Task: estimate the r²SCAN result for Y2NiGa7 (P4mm).
Answer: reflectance (450 nm) 60 %, reflectance (550 nm) 62 %, reflectance (633 nm) 62 % and reflectance (650 nm) 63 %

Task: estimate the r²SCAN result for Ba2 P3 Pd7 Zn1 (I-4m2, no. 119).
Answer: reflectance (450 nm) 48 %, reflectance (550 nm) 46 %, reflectance (633 nm) 48 % and reflectance (650 nm) 47 %

Task: estimate the r²SCAN result for Al4 Au3 Sr2 Zn1 (P-4m2, no. 115).
Answer: reflectance (450 nm) 60 %, reflectance (550 nm) 64 %, reflectance (633 nm) 66 % and reflectance (650 nm) 65 %

Q: What does r²SCAN give for Cu1 Pd2 Sb1 (Fm-3m, no. 225)?
A: The reflectance (450 nm) is 45 %, the reflectance (550 nm) is 42 %, the reflectance (633 nm) is 39 % and the reflectance (650 nm) is 39 %.

Q: What does r²SCAN give for C3 Ti2 V2 (C2/m, no. 12)?
A: The reflectance (450 nm) is 48 %, the reflectance (550 nm) is 48 %, the reflectance (633 nm) is 50 % and the reflectance (650 nm) is 51 %.

Task: estimate the r²SCAN result for Ru1 Y1 Zr2 (Immm, no. 71).
Answer: reflectance (450 nm) 53 %, reflectance (550 nm) 54 %, reflectance (633 nm) 55 % and reflectance (650 nm) 55 %

Task: estimate the r²SCAN result for Nb1 W1 (P4/nmm, no. 129).
Answer: reflectance (450 nm) 55 %, reflectance (550 nm) 56 %, reflectance (633 nm) 59 % and reflectance (650 nm) 59 %

Q: What does r²SCAN give for L12 Cu3Au (Pm-3m, no. 221)?
A: The reflectance (450 nm) is 53 %, the reflectance (550 nm) is 64 %, the reflectance (633 nm) is 70 % and the reflectance (650 nm) is 71 %.

Q: What does r²SCAN give for Ir1 Rh2 V1 (Amm2, no. 38)?
A: The reflectance (450 nm) is 72 %, the reflectance (550 nm) is 72 %, the reflectance (633 nm) is 69 % and the reflectance (650 nm) is 69 %.

Q: What does r²SCAN give for Ta6Mo2Rh (C2/m)?
A: The reflectance (450 nm) is 59 %, the reflectance (550 nm) is 62 %, the reflectance (633 nm) is 63 % and the reflectance (650 nm) is 63 %.

Q: What does r²SCAN give for Ag1 Ca6 In2 (P4_2/mnm, no. 136)?
A: The reflectance (450 nm) is 66 %, the reflectance (550 nm) is 67 %, the reflectance (633 nm) is 69 % and the reflectance (650 nm) is 69 %.

Task: estimate the r²SCAN result for Ag4 S4 Sb1 (Cmcm, no. 63).
Answer: reflectance (450 nm) 30 %, reflectance (550 nm) 26 %, reflectance (633 nm) 23 % and reflectance (650 nm) 23 %

Q: What does r2SCAN+rVV10 give for Ba4 I2 Se1 Te1 (P2/m, no. 10)?
A: The reflectance (450 nm) is 7 %, the reflectance (550 nm) is 3 %, the reflectance (633 nm) is 3 % and the reflectance (650 nm) is 4 %.

Q: What does r²SCAN give for Au4 Ca1 Mg2 Y1 (P4/mmm, no. 123)?
A: The reflectance (450 nm) is 57 %, the reflectance (550 nm) is 74 %, the reflectance (633 nm) is 80 % and the reflectance (650 nm) is 81 %.

Task: estimate the r²SCAN result for Co2 Ge1 Ni1 (I4/mmm, no. 139).
Answer: reflectance (450 nm) 57 %, reflectance (550 nm) 58 %, reflectance (633 nm) 60 % and reflectance (650 nm) 59 %

Q: What does r²SCAN give for Au1 Pd3 (I4/mmm, no. 139)?
A: The reflectance (450 nm) is 60 %, the reflectance (550 nm) is 66 %, the reflectance (633 nm) is 69 % and the reflectance (650 nm) is 70 %.

Task: estimate the r²SCAN result for CaRhIrGa2 (P4/nmm).
Answer: reflectance (450 nm) 58 %, reflectance (550 nm) 61 %, reflectance (633 nm) 62 % and reflectance (650 nm) 62 %

Q: What does r²SCAN give for Y3Ru2Ga (P4/mmm)?
A: The reflectance (450 nm) is 45 %, the reflectance (550 nm) is 44 %, the reflectance (633 nm) is 53 % and the reflectance (650 nm) is 54 %.

Q: What does r²SCAN give for CaY3Ru2 (P4/mmm)?
A: The reflectance (450 nm) is 41 %, the reflectance (550 nm) is 47 %, the reflectance (633 nm) is 53 % and the reflectance (650 nm) is 55 %.

Q: What does r2SCAN+rVV10 give for Ca1 Sb1 Sn2 (P4/mmm, no. 123)?
A: The reflectance (450 nm) is 74 %, the reflectance (550 nm) is 78 %, the reflectance (633 nm) is 80 % and the reflectance (650 nm) is 80 %.

Task: estimate the r²SCAN result for Mg1 Sn2 Sr1 (Pnma, no. 62).
Answer: reflectance (450 nm) 58 %, reflectance (550 nm) 54 %, reflectance (633 nm) 50 % and reflectance (650 nm) 50 %

Task: estimate the r²SCAN result for Nb1 Pd14 Ti1 (P4/mmm, no. 123).
Answer: reflectance (450 nm) 64 %, reflectance (550 nm) 65 %, reflectance (633 nm) 67 % and reflectance (650 nm) 68 %

Task: estimate the r²SCAN result for Sr2RuZnN (P4/mmm).
Answer: reflectance (450 nm) 59 %, reflectance (550 nm) 58 %, reflectance (633 nm) 57 % and reflectance (650 nm) 58 %

Task: estimate the r2SCAN+rVV10 result for Mg1 S6 Ti3 (P-3m1, no. 164).
Answer: reflectance (450 nm) 29 %, reflectance (550 nm) 29 %, reflectance (633 nm) 30 % and reflectance (650 nm) 29 %